{"compound": "tetragonal InNaSe2", "space_group": "I-42d", "method": "DFT (r2SCAN)", "magnetic moment [μB/formula unit]": 0.00}
{"compound": "tetragonal MgBaSi", "space_group": "P4/nmm", "method": "DFT (r2SCAN)", "magnetic moment [μB per formula unit]": 0.00}
{"compound": "monoclinic Ga2Cd2S5", "space_group": "C2", "method": "HSE06+D3", "magnetic moment per formula unit [μB]": 0.00}
{"compound": "orthorhombic FeSbO3", "space_group": "Ima2", "method": "DFT (r2SCAN)", "total spin moment [μB per formula unit]": 0.00}
{"compound": "orthorhombic PtK2As2", "space_group": "Cmcm", "method": "r²SCAN+rVV10", "net magnetic moment [μB/formula unit]": 0.00}
{"compound": "monoclinic Bi4RbSe7", "space_group": "C2/m", "method": "r²SCAN+rVV10", "magnetic moment [μB/formula unit]": 0.00}
{"compound": "orthorhombic AgAsS", "space_group": "Pnma", "method": "DFT (r2SCAN)", "total spin moment [μB/formula unit]": 0.00}
{"compound": "hexagonal YAlO3", "space_group": "P63/mmc", "method": "DFT (r2SCAN)", "magnetic moment [μB/formula unit]": 0.00}